{"formula": "WNbTaHfC4", "sg": "Cm", "case": "under uniaxial strain of -1.5% in the [001] direction", "xc": "PBEsol+DMFT", "electronic heat capacity coefficient γ [mJ/(mol K²)]": 5.976}
{"formula": "Sc2Ti6N", "sg": "P-3m1", "xc": "PBEsol+DMFT", "electronic heat capacity coefficient γ [mJ/(mol K²)]": 26.766}